Simulation summary

AgCuNiSn in Pm by GGA-PBEsol => volume of the unit cell 118.5 Å³, number of atoms in the cell 8
Sc₃AsS₃ in I4₁32 by r2SCAN+rVV10 => volume of the conventional unit cell (56 atoms) 1181 Å³
cesium mercury selenide Cs₂HgSe in Fm3̄m by r²SCAN => unit cell volume 644.4 Å³, number of atoms in the cell 16
LaAuCu2 in Cmcm by r²SCAN => cell volume V (Z = 4) 308.3 Å³
NiFe₅Pt₂ intermetallic in Cmmm by GGA-PBE => unit cell volume 206.1 Å³, number of atoms in the cell 16
Pb₂SeTe in R3̄m by GFN1-xTB (tight binding) => volume of the conventional unit cell (hexagonal axes) 335.1 Å³, number of formula units Z 3
InGa₂BN₄ in Cm by MACE-MPA-0 (machine-learned potential) => unit-cell volume (Z = 2) 176.1 Å³
half-Heusler ZrIrAs in F4̄3m by r²SCAN => conventional cell volume 229.7 Å³, number of formula units Z 4
Sr2Bi2O5 in Pnma by GGA-PBE => unit-cell volume 710.6 Å³, number of formula units Z 4
LiGaSn intermetallic in Fmmm by PET-OMat-S (machine-learned potential) => conventional cell volume (Z = 8) 539.0 Å³
scandium gallium aluminum oxide Sc₂GaAlO₆ in R3̄ by r²SCAN => volume of the conventional unit cell (hexagonal axes, 30 atoms) 306.3 Å³, volume per atom 10.21 Å³
Y₄SbTe₃ in Cmmm by SevenNet-l3i5 (machine-learned potential) => volume of the unit cell (16 atoms) 475.8 Å³
sodium silver lithium selenide NaAgLi₂Se₂ in P4̄m2 by AM05 => cell volume (Z = 1) 125.2 Å³
Ag₂InBS₄ in I4̄ by WC => cell volume (16 atoms) 314.1 Å³, volume per atom 19.63 Å³
zirconium chromium antimonide ZrCrSb in Pnma by r2SCAN+rVV10 => volume of the conventional unit cell (Z = 4) 236.6 Å³
beta-HgS in F-43m by Stillinger-Weber (force field) => volume of the unit cell (Z = 4) 201.0 Å³, volume per atom 25.13 Å³
Rb2PdF2Br2 in Pmm2 by PET-MAD-S 1.6 (machine-learned potential) => conventional cell volume 190.6 Å³, number of atoms in the cell 7, volume per atom 27.23 Å³
tin monoarsenide in P6₃/mmc by GGA-PBEsol => unit-cell volume (Z = 2) 94.90 Å³
BaAgAl₂ intermetallic in R3̄m by PET-OMat-S (machine-learned potential) => volume of the unit cell (hexagonal axes) 327.7 Å³, number of atoms in the cell 12, volume per atom 27.31 Å³
Zr₆ZnSn intermetallic in Pm3̄ by r²SCAN => unit cell volume 172.6 Å³, number of formula units Z 1
Ag₂Hg₂Te₃O₁₂ in P2₁/c by r²SCAN => volume of the conventional unit cell 529.0 Å³, number of formula units Z 2
LiVSeS in P3̄m1 by r²SCAN => volume of the unit cell 131.0 Å³, number of atoms in the cell 8
In₄GaP₄As in Imm2 by r2SCAN+SOC => conventional cell volume (20 atoms) 501.7 Å³, volume per atom 25.09 Å³
FeSe2 in P21/c by r2SCAN+rVV10 => volume of the unit cell (18 atoms) 287.8 Å³
boron subphosphide in R3̄m by RPBE => volume of the unit cell (hexagonal axes) 375.1 Å³, number of atoms in the cell 42, volume per atom 8.930 Å³
Ga₂FeAsS₃ in Cm by r²SCAN (remark: not the ground state) => volume of the conventional unit cell 317.8 Å³, number of atoms in the cell 14
platinum copper silicide Pt₅Cu₂Si in Pbam by r²SCAN => volume of the unit cell (16 atoms) 223.5 Å³
Sb₂Ga₂AlN₅ in R3m by GGA-PBEsol => unit cell volume (hexagonal axes) 415.7 Å³, number of formula units Z 3
strontium molybdenum fluoride SrMoF₆ in Fm3̄m by MACE-MPA-0 (machine-learned potential) => cell volume V (Z = 4) 705.9 Å³
CoNiAgCu in Pmm2 by GGA-PBEsol => conventional cell volume (Z = 1) 49.21 Å³
Ga₄AsSb₃ in R3m by LDA => volume of the unit cell (hexagonal axes) 1268 Å³, number of formula units Z 6, volume per atom 26.42 Å³
NbAg₃ intermetallic in Fm3̄m by mBEEF => cell volume (16 atoms) 273.7 Å³